Al1 Ga1 In2 O6 in #8 by DFT-PBE => unit-cell volume (20 atoms) 244.0 Å³
Hf1 K2 O3 in #193 by DFT-r2SCAN => unit-cell volume 192.7 Å³, number of formula units Z 2, volume per atom 16.06 Å³
Zn2Cr2SiO7 in P-421m by PBE+U => unit-cell volume 322.8 Å³, number of atoms in the cell 24
NaLi2GaSb2 in Pmc21 by DFT-r2SCAN => unit-cell volume 273.6 Å³, number of formula units Z 2, volume per atom 22.80 Å³
Co1 Fe3 in #123 by PET-OMat-S (machine-learned potential) => unit-cell volume (4 atoms) 45.99 Å³
perovskite MgGeO3 in Pnma by DFT-PBEsol => unit-cell volume (20 atoms) 185.1 Å³, volume per atom 9.253 Å³
Cr1 Fe3 in #187 by DFT-PBEsol => unit-cell volume (4 atoms) 40.69 Å³
Al3 B2 Mo2 in #65 by DFT-r2SCAN => unit-cell volume 169.1 Å³, number of atoms in the cell 14
Se2 Si1 in #186 by rVV10 => unit-cell volume 133.9 Å³, number of atoms in the cell 6
Co1 Hf6 Te2 in #189 by OFR2 => unit-cell volume 178.9 Å³, number of atoms in the cell 9
Ge1 Ni1 Zr1 in #62 by DFT-r2SCAN => unit-cell volume (12 atoms) 186.5 Å³
C5 Si4 Ta1 in #160 by GFN1-xTB (tight binding) => unit-cell volume (hexagonal axes, 30 atoms) 353.3 Å³, volume per atom 11.78 Å³
Al1 La1 N2 in #19 by DFT-PBEsol => unit-cell volume 218.6 Å³, number of formula units Z 4
Re1 S3 Se1 Sn1 in #156 by HSE06+D3(BJ) => unit-cell volume (6 atoms) 117.8 Å³
ScInN2 in Pmmn by MS2 => unit-cell volume 96.11 Å³, number of atoms in the cell 8
Ge2 Pd1 in #12 by DFT-PBEsol => unit-cell volume (Z = 4) 206.3 Å³
Sc2 Se3 in #166 by r2SCAN+rVV10 => unit-cell volume (hexagonal axes, 15 atoms) 362.1 Å³
SnGeSi6 in I-4 by GFN1-xTB (tight binding) => unit-cell volume 372.1 Å³, number of formula units Z 2, volume per atom 23.26 Å³
YCu2Ge2 in I4/mmm by AM05 => unit-cell volume 163.8 Å³, number of formula units Z 2
ZnSnTe2 in P4/mmm by DFT-PBEsol => unit-cell volume 108.1 Å³, number of atoms in the cell 4
Ba5 Co1 Mn3 O11 in #160 by DFT-r2SCAN => unit-cell volume (hexagonal axes, Z = 3) 1013 Å³
Bi4 Mg1 Ni2 in #69 by r2SCAN+rVV10 => unit-cell volume 683.8 Å³, number of formula units Z 4
Cr1 O6 Sr2 W1 in #225 by PET-OMat-S (machine-learned potential) => unit-cell volume (40 atoms) 511.0 Å³
Nb1 Si1 in #65 by DFT-PBEsol => unit-cell volume (Z = 2) 61.72 Å³, volume per atom 15.43 Å³
Hf3ScN4 in Pm-3m by DFT-PBEsol => unit-cell volume 90.40 Å³, number of atoms in the cell 8, volume per atom 11.30 Å³
BiSbAlS4I in Cm by r2SCAN+D3(BJ) => unit-cell volume 402.2 Å³, number of atoms in the cell 16
B8 Ir1 Pt3 in #42 by PET-OMAD-S (machine-learned potential) => unit-cell volume 466.6 Å³, number of atoms in the cell 48
N2 O1 Sb1 Ta1 in #69 by DFT-PBEsol => unit-cell volume 514.5 Å³, number of formula units Z 8
Si2GeSb4 in P21/m by DFT-PBEsol => unit-cell volume 440.2 Å³, number of atoms in the cell 14
Pt2 Sb2 Sr1 Y1 in #164 by DFT-PBEsol => unit-cell volume (6 atoms) 144.8 Å³
Ga2 P3 Sc1 Zr6 in #12 by BEEF-vdW => unit-cell volume (24 atoms) 491.8 Å³
S1 Sb1 Th1 in #129 by DFT-PBEsol => unit-cell volume 144.7 Å³, number of formula units Z 2